First-principles data

When LaIr2Zn3 (P6/mmm) is calculated with DFT-r2SCAN, the ΔEf is -0.57 eV per atom.
When monoclinic Bi6S2Te7 (C2/m) is calculated with DFT-r2SCAN, the ΔEf is -0.27 eV per atom.